DFT results

1. K<sub>3</sub>Nb<sub>3</sub>O<sub>6</sub>(BO<sub>3</sub>)<sub>2</sub> (P31m): r2SCAN, of the electrons alone, at long wavelengths refr. index 2.020, optical birefringence 0.021
2. RbAgNb2O6 (R3m): r2SCAN, of the electrons alone refr. index 2.308, optical birefringence 0.125
3. lutetium zirconium oxide (Lu<sub>2</sub>Zr<sub>3</sub>O<sub>9</sub>) (P1): r2SCAN, of the electrons alone, at long wavelengths refr. index 2.132, optical birefringence 0.037
4. sodium silver aluminum phosphide (Na<sub>2</sub>AgAlP<sub>2</sub>) (Ibam): r2SCAN, of the electrons alone refr. index 2.751
5. hexagonal lithium iodate: r2SCAN, of the electrons alone, at long wavelengths refr. index 1.853, optical birefringence 0.130; vs experiment: refractive index = 1.86 (single crystal), size of the birefringence = 0.1406 (α, single crystal, at 1060 nm)
6. lithium zirconium nitride (LiZr<sub>2</sub>N<sub>3</sub>) (Cmcm): r2SCAN, of the electrons alone, at long wavelengths refr. index 2.745, optical birefringence 0.221
7. potassium metaborate (Fd-3m): r2SCAN, of the electrons alone, at long wavelengths refr. index 1.705, optical birefringence 0.000; vs experiment: KBO2 (hexagonal, R-3c): refractive index = 1.45 (at 589 nm, along c)
8. cubic perovskite cesium magnesium chloride: r2SCAN, of the electrons alone, at long wavelengths refr. index 1.690, optical birefringence 0.000